Calculated properties

Q: What does r2SCAN+SOC give for hexagonal SrSn3O4 in P-62c?
A: The r2SCAN gap with the coupling is 2.00 eV.

Q: What does HSE06 give for monoclinic YPSe4 in P21/c?
A: The calculated band gap is 2.08 eV.

Task: estimate the r²SCAN result for cubic MgZn3Se4 in P-43m.
Answer: specific heat at 300 K 0.352 J/(g K)

Task: estimate the r²SCAN result for monoclinic CaNiIn in C2/m.
Answer: bulk modulus 52 GPa

Task: estimate the r2SCAN+rVV10 result for rhombohedral Ba4N2ClF in R-3m.
Answer: electrons per atom (filled shells, Ba 5p) 5.9, band centre from the valence band top (filled shells, Ba 5p) -12.51 eV, electrons per atom (filled shells, N 2p) 4.7, band centre from the valence band top (filled shells, N 2p) -0.43 eV, electrons per atom (filled shells, Cl 3p) 5.7 and band centre from the valence band top (filled shells, Cl 3p) -4.63 eV

Q: What does the Boltzmann equation for a metal (r2SCAN, scaled by Ziman's formula, with PBEsol's spin-orbit correction) give for tetragonal Sc5Sb4S in I4/mmm?
A: The phonon-limited resistivity at 77 K by Ziman's formula in r2SCAN, with any correction for spin-orbit coupling is 19.15 μΩ cm.

Task: estimate the HSE06 result for tetragonal MoO(SO4) in P4/n (temperature: 300) (remark: without scattering by spins).
Answer: lattice thermal conductivity in its best direction at 300 K by the Boltzmann equation in HSE06 15.78 W/(m K), mean lattice thermal conductivity with one isotope of each element at 300 K by the Boltzmann equation in HSE06 14.38 W/(m K), lattice thermal conductivity along a at 300 K by the Boltzmann equation in HSE06 15.78 W/(m K), lattice thermal conductivity along b at 300 K by the Boltzmann equation in HSE06 15.78 W/(m K) and lattice thermal conductivity along c at 300 K by the Boltzmann equation in HSE06 10.75 W/(m K)

Task: estimate the r²SCAN result for orthorhombic CaEu4F10 in Immm.
Answer: mean Bader basin volume (Ca) 11.8 Å³, mean Bader basin volume (Eu) 18.2 Å³ and mean Bader basin volume (F) 15.1 Å³

Task: estimate the r²SCAN result for the (1 0 0) surface plane of elpasolite Cs2NaInF6.
Answer: surface ionization energy 6.89 eV

Q: What does r²SCAN give for Sc3Cu2Ga in P4/mmm?
A: The nearest neighbours (Sc–Cu) is 2.79 Å and the nearest neighbours (Sc–Ga) is 2.89 Å.

Q: What does HSE06+SOC give for Hg0.0625Mg0.9375S0.1875Te0.8125/Hg0.5Zn0.5Te on Hg0.5Zn0.5Te(001)?
A: The electron barrier from the first layer into the second is -1.084 eV, the calculated first layer's gap is 2.761 eV and the calculated second layer's gap is 0.709 eV.

Task: estimate the r2SCAN shifted to the HSE06 gap result for tetragonal LiSi2B in P42/nmc.
Answer: calculated onset above band gap 0.52 eV, onset of direct absorption at 10 per μm 2.39 eV, direct absorption at 589 nm 0.90 per μm and efficiency of an ideal solar cell 0.5 μm thick by direct absorption 15.3 %

Q: What does r²SCAN give for monoclinic Sr2MgIn2 in C2/m?
A: The width of hyperbolic range is 0.00 eV and the mean interband ε2 from 800 to 2500 nm is 25.

Q: What does r²SCAN give for trigonal PbSnTeO6 in P-31c?
A: The mean Bader charge (Pb) is 1.56 e, the mean Bader charge (Sn) is 2.56 e, the mean Bader charge (Te) is 3.39 e and the mean Bader charge (O) is -1.25 e.

Task: estimate the r²SCAN result for trigonal AuBiAs in P3m1.
Answer: field gradient Vzz (Bi) 10.3 ×10²¹ V/m², field gradient's asymmetry (Bi) 0.00, quadrupole coupling size (Bi) 105 MHz, highest NQR line (Bi) 17.4 MHz, field gradient Vzz (As) 2.61 ×10²¹ V/m² and field gradient's asymmetry (As) 0.00

Q: What does r2SCAN+U give for triclinic Ni2Mn3Sb(PO4)6 in P1?
A: The mean Bader charge (Ni) is 1.46 e, the mean Bader charge (Mn) is 1.98 e, the mean Bader charge (Sb) is 3.25 e, the mean Bader charge (P) is 3.90 e and the mean Bader charge (O) is -1.48 e.